* Ni2AgZn3 in P4/mmm, No. 123: r²SCAN E_above_hull 19 meV/atom, cohesive energy E_c 2.94 eV per atom, DOS at the Fermi level 0.34 per eV per atom, bare Sommerfeld coefficient 4.74 mJ/(mol K²), crystallographic density D_x 9.04 g/cm^3
* V2Ni9Sn in P4/mmm, No. 123: r²SCAN E_above_hull 34 meV/atom, cohesive energy E_c 4.70 eV per atom, DOS at the Fermi level 0.70 per eV per atom, bare Sommerfeld coefficient 19.8 mJ/(mol K²), crystallographic density D_x 9.04 g/cm^3, ΔH_f (incl. SOC) -0.160 eV per atom